Task: estimate the r2SCAN+rVV10, at 300 K with vibrations result for Ag$_2$CdGeTe$_4$ (I-4).
Answer: volume at 300 K with vibrations by r2SCAN 31.85 Å³ per atom

Task: estimate the DFT-r2SCAN result for Hf3Nb3Al2 (Pmmm).
Answer: volume 18.8 Å³/atom

Task: estimate the r2SCAN+U result for ScWMoO$_6$ (P-31c).
Answer: largest spin moment within a sphere 1.79 μB, mean spin splitting in the top 1 eV of filled states 0.022 eV, mean spin splitting in the bottom 1 eV of empty states 0.027 eV and best other order less best altermagnet 0.2 meV per magnetic atom

Q: What does N12 give for AgGaAl5 (P4/mmm)?
A: The energy of formation is 0.10 eV/atom.

Q: What does DFT-HSE06 give for Rb$_4$AgCu$_3$F$_{12}$ (I4/mmm)?
A: The calculated band gap is 0.46 eV.

Q: What does DFT-r2SCAN give for Hf$_4$GaSi$_3$ (Pmm2)?
A: The plasma frequency is 3.22 eV, the rms Fermi velocity is 4.23 ×10⁵ m/s, the resistivity times mean free path is 21.9 ×10⁻¹⁶ Ω m², the lowest plasma frequency is 2.93 eV, the highest plasma frequency is 3.60 eV and the resistivity times mean free path along best axis is 18.8 ×10⁻¹⁶ Ω m².

Task: estimate the DFT-r2SCAN result for FeSb$_2$(110) surface (I4/mcm).
Answer: work function 4.53 eV

Q: What does r2SCAN+rVV10 give for La5As4S (Immm)?
A: The permittivity at 633 nm (ε1) is 9.1 and the permittivity at 633 nm (ε2) is 7.4.

Task: estimate the r2SCAN+rVV10 result for La$_2$AuGaTe$_5$ (Cmc2$_1$).
Answer: energy above hull 74 meV/atom, cohesive energy 4.20 eV/atom, density 7.06 g/cm³ and formation energy with spin-orbit coupling -1.107 eV/atom

Q: What does DFT-r2SCAN give for SrGaSn (P63/mmc)?
A: The shear modulus is 30.3 GPa, the Young's modulus is 73.5 GPa, the Poisson ratio is 0.21, the density is 5.38 g/cm³, the hydrostatic bulk modulus is 41.0 GPa and the universal anisotropy index is 0.56.

Q: What does DFT-r2SCAN give for CaMgTl$_2$ (Fm-3m)?
A: The states at the Fermi level per eV per atom of its element (Ca 3d) is 0.13, the states at the Fermi level per eV per atom of its element (Tl 6s) is 0.063 and the states at the Fermi level per eV per atom of its element (Tl 6p) is 0.25.

Q: What does SevenNet-l3i5 (machine-learned potential) give for ordered GaP$_{0.5}$As$_{0.25}$Sb$_{0.25}$ (P3m1) (+1.5% (0001) biaxial strain)?
A: The energy relative to the unstrained cell is 3.905 meV/atom and the mean in-plane stress, positive in tension is 1.717 GPa.

Q: What does DFT-r2SCAN give for Ni$_3$SiB (C2/m)?
A: The absorption of a small sphere in water (400 to 700 nm) is 16 μm²/μm³ and the absorption of a small sphere in water (700 to 1350 nm) is 4.3 μm²/μm³.

Q: What does r2SCAN with HSE06 band edges give for Ti on Al's site in RbAlSiO4 (Pna21)?
A: The transition level above valence band (+1/0) is 4.52 eV and the transition level below conduction band (+1/0) is 1.73 eV.

Task: estimate the r2SCAN+rVV10 result for C21H12Cl2N2O3 (P-1).
Answer: nearest neighbours (H–O) 1.00 Å, nearest neighbours (C–H) 1.08 Å, nearest neighbours (C–O) 1.21 Å, nearest neighbours (C–N) 1.32 Å, nearest neighbours (C–C) 1.37 Å and nearest neighbours (C–Cl) 1.72 Å

Q: What does DFT-r2SCAN give for SrCu2O2 (I41/amd)?
A: The energy of formation is -1.52 eV/atom.

Q: What does DFT-r2SCAN give for amorphous PYO4 on 4H-SiC (remark: a learned potential made the glass)?
A: The insulator density is 3.63 g/cm³ and the insulator's optical permittivity is 2.81.

Q: What does r2SCAN+rVV10 give for the (100) surface plane of TlO(OH) (P2$_1$/c)?
A: The surface energy is 0.73 J/m2.

Task: estimate the DFT-r2SCAN result for TaNb2Mo5 (I4/mmm).
Answer: permittivity at 633 nm (ε1) -3.0 and permittivity at 633 nm (ε2) 22

Task: estimate the DFT-r2SCAN result for Ti$_5$Ga$_3$ (P6$_3$/mcm).
Answer: density 5.66 g/cm³, energy above competing phases 26 meV/atom, cohesive energy 4.47 eV/atom and states at Fermi level 0.47 per eV per atom

Task: estimate the r2SCAN with HSE06 band edges result for a N dopant on an O site in Sr$_7$Zr(BO$_3$)$_6$ (R-3) (crystallographic site 18f, atomic coordinates (0.04, 0.16, 0.38)).
Answer: emission width at 300 K (electron capture at charge 0) 0.77 eV

Q: What does DFT-r2SCAN give for La$_3$Al$_2$Si$_2$ (C2/m)?
A: The energy of formation is -0.66 eV/atom.

Q: What does DFT-r2SCAN give for Sr2MgSnO5 (Cmc21)?
A: The largest Pockels coefficient is 2.41 pm/V, the largest n3r is 15.1 pm/V and the largest n3r over the permittivity along the field is 1.25 pm/V.

Q: What does DFT-r2SCAN give for HgZn2Se3 (Cc)?
A: The calculated least direct gap is 0.86 eV.